When Co2In3Nb3 (space group P-62m, no. 189) is calculated with MACE-MPA-0 (machine-learned potential), the volume of the unit cell (Z = 1) is 137.7 Å³.
When As4CrMo (space group Cm, no. 8) is calculated with r²SCAN, the unit-cell volume is 201.2 Å³ and the number of formula units Z is 2.
We ran GGA-PBE on Mg5CuO6 (space group P2/m) and found that its unit-cell volume (12 atoms) is 115.7 Å³ and its volume per atom is 9.642 Å³.
When Au2ClHRb4 (space group P2/m, no. 10) is calculated with HSE, the cell volume (8 atoms) is 310.8 Å³.
We ran r²SCAN on NaAgCuAuS2 (space group Cc) and found that its unit cell volume (24 atoms) is 487.2 Å³.
When HgPb5SeTe5 (space group P3m1, no. 156) is calculated with GFN1-xTB (tight binding), the unit cell volume is 346.9 Å³ and the number of formula units Z is 1.
When AgSb2Br12 (space group P-1) is calculated with HSE06+D3(BJ), the volume of the conventional unit cell is 444.6 Å³, the number of atoms in the cell is 15 and the volume per atom is 29.64 Å³.
We ran r²SCAN on Cu2Hf6Li2Os5Sb6 (space group C2, no. 5) and found that its cell volume V is 768.6 Å³ and its number of formula units Z is 2.
We ran optB86b-vdW on O7Ti4 (space group P-1, no. 2) and found that its unit cell volume is 231.7 Å³, its number of atoms in the cell is 22 and its volume per atom is 10.53 Å³.
We ran r²SCAN on Cu2PbS4Si (space group Ama2, no. 40) and found that its cell volume V (32 atoms) is 644.8 Å³.
We ran MACE-MPA-0 (machine-learned potential) on MoAlSb (space group I4mm) and found that its conventional cell volume is 103.0 Å³, its number of atoms in the cell is 6 and its volume per atom is 17.17 Å³.
We ran HSE on Br7CsLuY (space group Amm2, no. 38) and found that its unit-cell volume (Z = 2) is 719.5 Å³.
We ran r²SCAN+rVV10 on AgNb2Te4 (space group Pm, no. 6) and found that its volume of the unit cell (7 atoms) is 181.3 Å³.
We ran r²SCAN on CuGe2LaZn (space group I-4m2, no. 119) and found that its unit cell volume is 188.1 Å³, its number of formula units Z is 2 and its volume per atom is 18.81 Å³.
We ran r²SCAN on CuAgP (space group F-43m) and found that its unit cell volume (12 atoms) is 192.8 Å³.
When BaP2 (space group I4_1/amd, no. 141) is calculated with r²SCAN, the volume of the conventional unit cell is 301.2 Å³ and the number of atoms in the cell is 12.